Simulation summary

A randomly substituted solid solution of Ti0.75Sn0.25S2 (#227) was studied in r2SCAN, where its mean nearest-neighbour Ti–S distance equals 2.45 Å and its mean nearest-neighbour Sn–S distance equals 2.55 Å.
Within r2SCAN, a randomly substituted solid solution of V3Si0.75Ir0.25 (#223) is found to have a mean nearest-neighbour V–Si distance of 2.62 Å and a mean nearest-neighbour V–Ir distance of 2.64 Å.
A random alloy of SrAgRhGe2 (I4/mmm) was studied in r2SCAN, where its mean nearest-neighbour Ag–Ge distance equals 2.63 Å and its mean nearest-neighbour Rh–Ge distance equals 2.48 Å.
A randomly substituted solid solution of TaNbON (Ta fraction 0.5) (#14) was studied in r2SCAN, where its mean nearest-neighbour Ta–O distance equals 2.07 Å, its mean nearest-neighbour Ta–N distance equals 2.11 Å, its mean nearest-neighbour Nb–O distance equals 2.09 Å and its mean nearest-neighbour Nb–N distance equals 2.11 Å.
Within r²SCAN+rVV10, a random alloy of In0.244Ga0.756As (F-43m) is found to have a mean nearest-neighbour In–As distance of 2.60 Å and a mean nearest-neighbour Ga–As distance of 2.46 Å.
A random alloy of AgGaTe1.5S0.5 (I-42d) was studied in r²SCAN+rVV10, where its mean nearest-neighbour Ag–Te distance equals 2.78 Å, its mean nearest-neighbour Ag–S distance equals 2.55 Å, its mean nearest-neighbour Ga–Te distance equals 2.62 Å and its mean nearest-neighbour Ga–S distance equals 2.33 Å.
A randomly substituted solid solution of ZnGe(As0.25P0.75)2 (#122) was studied in r2SCAN, where its mean nearest-neighbour Zn–As distance equals 2.44 Å, its mean nearest-neighbour Zn–P distance equals 2.36 Å, its mean nearest-neighbour Ge–As distance equals 2.42 Å and its mean nearest-neighbour Ge–P distance equals 2.34 Å.